Simulation summary

V6IrAl (Pm-3) was studied in MS-B86bl, where its unit cell volume equals 108.2 Å³ and its number of formula units Z equals 1. Within DFT-HSE06, tetragonal AgCuIn2S4 (I-42m) is found to have a unit cell volume (Z = 2) of 368.5 Å³.